Calculated properties

r2SCAN+rVV10 run on a-Zr–La–O–N (31.8 at.% Zr, 7 at.% La, 35.5 at.% O and 25.7 at.% N) (remark: a learned potential made the glass; this method failed its lab check; its conductivities tend to be low) finished: AF thermal conductivity at 600 K = 1.04 W/m·K
r2SCAN+rVV10 run on amorphous Ta44Ti30Si21La5 oxide (remark: a learned potential made the glass; this method failed its lab check; its conductivities tend to be low) finished: AF thermal conductivity at 600 K = 0.880 W/m·K
r2SCAN+rVV10 run on a-GeSiTe (atomic ratio Ge:Si:Te = 11:23:66) (remark: a learned potential made the glass; this method failed its lab check; its conductivities tend to be low) finished: AF thermal conductivity at 100 K = 0.108 W/m·K, AF thermal conductivity at 150 K = 0.113 W/m·K, AF thermal conductivity at 200 K = 0.114 W/m·K, AF thermal conductivity at 250 K = 0.115 W/m·K, AF thermal conductivity at 400 K = 0.117 W/m·K, AF thermal conductivity at 500 K = 0.117 W/m·K
r2SCAN+rVV10 run on a-AsSbTe (atomic ratio As:Sb:Te = 13:17:70) (remark: a learned potential made the glass; this method failed its lab check; its conductivities tend to be low) finished: AF thermal conductivity at 100 K = 0.135 W/m·K, AF thermal conductivity at 150 K = 0.140 W/m·K, AF thermal conductivity at 200 K = 0.141 W/m·K, AF thermal conductivity at 250 K = 0.142 W/m·K, AF thermal conductivity at 400 K = 0.143 W/m·K, AF thermal conductivity at 500 K = 0.144 W/m·K
r2SCAN+rVV10 run on a-Zn₃₈.₁Al₉.₅O₅₂.₄ (remark: a learned potential made the glass; this method failed its lab check; its conductivities tend to be low) finished: AF thermal conductivity at 600 K = 0.831 W/m·K
r2SCAN+rVV10 run on a-GeTe (atomic ratio Ge:Te = 19:81) (remark: a learned potential made the glass; this method failed its lab check; its conductivities tend to be low) finished: AF thermal conductivity at 100 K = 0.125 W/m·K, AF thermal conductivity at 150 K = 0.128 W/m·K, AF thermal conductivity at 200 K = 0.130 W/m·K, AF thermal conductivity at 250 K = 0.130 W/m·K, AF thermal conductivity at 400 K = 0.131 W/m·K, AF thermal conductivity at 500 K = 0.131 W/m·K
r2SCAN+rVV10 run on a-GeTeS (atomic ratio Ge:Te:S = 7:38:55) (remark: a learned potential made the glass; this method failed its lab check; its conductivities tend to be low) finished: AF thermal conductivity at 600 K = 0.145 W/m·K
r2SCAN+rVV10 run on a-Zr₁₄.₈Hf₁₀Ta₇.₄O₆₇.₉ (remark: a learned potential made the glass; this method failed its lab check; its conductivities tend to be low) finished: AF thermal conductivity at 100 K = 0.424 W/m·K, AF thermal conductivity at 150 K = 0.595 W/m·K, AF thermal conductivity at 200 K = 0.724 W/m·K, AF thermal conductivity at 250 K = 0.817 W/m·K, AF thermal conductivity at 400 K = 0.969 W/m·K, AF thermal conductivity at 500 K = 1.02 W/m·K
r2SCAN+rVV10 run on a-In₂₀.₅Al₉.₅W₄.₆Zn₃.₄O₆₂ (remark: a learned potential made the glass; this method failed its lab check; its conductivities tend to be low) finished: AF thermal conductivity at 100 K = 0.384 W/m·K, AF thermal conductivity at 150 K = 0.506 W/m·K, AF thermal conductivity at 200 K = 0.593 W/m·K, AF thermal conductivity at 250 K = 0.656 W/m·K, AF thermal conductivity at 400 K = 0.757 W/m·K, AF thermal conductivity at 500 K = 0.789 W/m·K
r2SCAN+rVV10 run on a-AsSbPS (atomic ratio As:Sb:P:S = 50:9:9:32) (remark: a learned potential made the glass; this method failed its lab check; its conductivities tend to be low) finished: AF thermal conductivity at 100 K = 0.145 W/m·K, AF thermal conductivity at 150 K = 0.156 W/m·K, AF thermal conductivity at 200 K = 0.160 W/m·K, AF thermal conductivity at 250 K = 0.163 W/m·K, AF thermal conductivity at 400 K = 0.166 W/m·K, AF thermal conductivity at 500 K = 0.167 W/m·K
r2SCAN+rVV10 run on a-SiB₀.₈₅₇C (density 2.308 g/cm³) (remark: a learned potential made the glass; this method failed its lab check; its conductivities tend to be low) finished: AF thermal conductivity at 600 K = 1.21 W/m·K
r2SCAN+rVV10 run on a-Ta₂₄Zr₂.₉Si₂.₃O₇₀.₇ (remark: a learned potential made the glass; this method failed its lab check; its conductivities tend to be low) finished: AF thermal conductivity at 100 K = 0.349 W/m·K, AF thermal conductivity at 150 K = 0.462 W/m·K, AF thermal conductivity at 200 K = 0.542 W/m·K, AF thermal conductivity at 250 K = 0.601 W/m·K, AF thermal conductivity at 400 K = 0.705 W/m·K, AF thermal conductivity at 500 K = 0.741 W/m·K
r2SCAN+rVV10 run on a-GeTe (atomic ratio Ge:Te = 27:73) (remark: a learned potential made the glass; this method failed its lab check; its conductivities tend to be low) finished: AF thermal conductivity at 100 K = 0.121 W/m·K, AF thermal conductivity at 150 K = 0.125 W/m·K, AF thermal conductivity at 200 K = 0.126 W/m·K, AF thermal conductivity at 250 K = 0.127 W/m·K, AF thermal conductivity at 400 K = 0.128 W/m·K, AF thermal conductivity at 500 K = 0.128 W/m·K
r2SCAN+rVV10 run on a-Sn₂₇.₈Zn₈.₃O₆₃.₉ (remark: a learned potential made the glass; this method failed its lab check; its conductivities tend to be low) finished: AF thermal conductivity at 100 K = 0.441 W/m·K, AF thermal conductivity at 150 K = 0.588 W/m·K, AF thermal conductivity at 200 K = 0.689 W/m·K, AF thermal conductivity at 250 K = 0.760 W/m·K, AF thermal conductivity at 400 K = 0.871 W/m·K, AF thermal conductivity at 500 K = 0.905 W/m·K
r2SCAN+rVV10 run on a-Si₂₀.₅B₈.₆Al₆.₈O₆₄.₁ (remark: a learned potential made the glass; the cells have voids; this method failed its lab check; its conductivities tend to be low) finished: AF thermal conductivity at 100 K = 0.413 W/m·K, AF thermal conductivity at 150 K = 0.577 W/m·K, AF thermal conductivity at 200 K = 0.693 W/m·K, AF thermal conductivity at 250 K = 0.778 W/m·K, AF thermal conductivity at 400 K = 0.932 W/m·K, AF thermal conductivity at 500 K = 0.988 W/m·K
r2SCAN+rVV10 run on a-Ge₂Si₅Se₃ (remark: a learned potential made the glass; this method failed its lab check; its conductivities tend to be low) finished: AF thermal conductivity at 100 K = 0.214 W/m·K, AF thermal conductivity at 150 K = 0.245 W/m·K, AF thermal conductivity at 200 K = 0.261 W/m·K, AF thermal conductivity at 250 K = 0.270 W/m·K, AF thermal conductivity at 400 K = 0.281 W/m·K, AF thermal conductivity at 500 K = 0.284 W/m·K
r2SCAN+rVV10 run on amorphous C86B8H6 at 3.199 g/cm³ (remark: a learned potential made the glass; the glass is under strong stress; this method failed its lab check; its conductivities tend to be low) finished: AF thermal conductivity at 100 K = 0.434 W/m·K, AF thermal conductivity at 150 K = 0.892 W/m·K, AF thermal conductivity at 200 K = 1.39 W/m·K, AF thermal conductivity at 250 K = 1.87 W/m·K, AF thermal conductivity at 400 K = 2.96 W/m·K, AF thermal conductivity at 500 K = 3.40 W/m·K
r2SCAN+rVV10 run on amorphous Si52N38O10 at 2.454 g/cm³ (remark: a learned potential made the glass; this method failed its lab check; its conductivities tend to be low) finished: AF thermal conductivity at 600 K = 1.06 W/m·K
r2SCAN+rVV10 run on a-Si–Al–O–N (29.8 at.% Si, 9.9 at.% Al, 32 at.% O and 28.3 at.% N) (remark: a learned potential made the glass; this method failed its lab check; its conductivities tend to be low) finished: AF thermal conductivity at 100 K = 0.480 W/m·K, AF thermal conductivity at 150 K = 0.749 W/m·K, AF thermal conductivity at 200 K = 0.951 W/m·K, AF thermal conductivity at 250 K = 1.10 W/m·K, AF thermal conductivity at 400 K = 1.37 W/m·K, AF thermal conductivity at 500 K = 1.46 W/m·K
r2SCAN+rVV10 run on amorphous Al67La33 oxide (remark: a learned potential made the glass; this method failed its lab check; its conductivities tend to be low) finished: AF thermal conductivity at 100 K = 0.411 W/m·K, AF thermal conductivity at 150 K = 0.590 W/m·K, AF thermal conductivity at 200 K = 0.723 W/m·K, AF thermal conductivity at 250 K = 0.818 W/m·K, AF thermal conductivity at 400 K = 0.977 W/m·K, AF thermal conductivity at 500 K = 1.03 W/m·K
r2SCAN+rVV10 run on a-Si:H (68 at.% Si and 32 at.% H, density 1.842 g/cm³) (remark: a learned potential made the glass; the alloy has partly unmixed; this method failed its lab check; its conductivities tend to be low) finished: AF thermal conductivity at 600 K = 0.513 W/m·K
r2SCAN+rVV10 run on a-La–Al–O–N (27.7 at.% La, 17.7 at.% Al, 27.9 at.% O and 26.8 at.% N) (remark: a learned potential made the glass; this method failed its lab check; its conductivities tend to be low) finished: AF thermal conductivity at 100 K = 0.368 W/m·K, AF thermal conductivity at 150 K = 0.502 W/m·K, AF thermal conductivity at 200 K = 0.599 W/m·K, AF thermal conductivity at 250 K = 0.667 W/m·K, AF thermal conductivity at 400 K = 0.772 W/m·K, AF thermal conductivity at 500 K = 0.803 W/m·K
r2SCAN+rVV10 run on a-Zr₂₆.₄Y₈.₃O₆₅.₃ (remark: a learned potential made the glass; this method failed its lab check; its conductivities tend to be low) finished: AF thermal conductivity at 600 K = 1.14 W/m·K
r2SCAN+rVV10 run on a-Zn₃₀.₂Ge₈.₄In₅.₈O₅₅.₇ (remark: a learned potential made the glass; this method failed its lab check; its conductivities tend to be low) finished: AF thermal conductivity at 100 K = 0.433 W/m·K, AF thermal conductivity at 150 K = 0.545 W/m·K, AF thermal conductivity at 200 K = 0.618 W/m·K, AF thermal conductivity at 250 K = 0.667 W/m·K, AF thermal conductivity at 400 K = 0.742 W/m·K, AF thermal conductivity at 500 K = 0.764 W/m·K